Simulation summary

Compound  Symmetry  Theory  Result
ordered Sn0.2Si0.3Ge0.5  C2, monoclinic  PET-MAD-S 1.6 (machine-learned potential)  cell volume 480.2 Å³; number of atoms in the cell 20; volume per atom 24.01 Å³
Ca2IrAlO6  C2/m  SevenNet-0 (machine-learned potential)  unit cell volume (Z = 2) 224.1 Å³
Ti-Re-Ni compound Ti3ReNi2  P4/mmm, tetragonal  OFR2  volume of the unit cell (6 atoms) 82.76 Å³
MgIn5O8 (magnesium indium oxide)  F-43m, cubic  N12  conventional cell volume (Z = 4) 747.7 Å³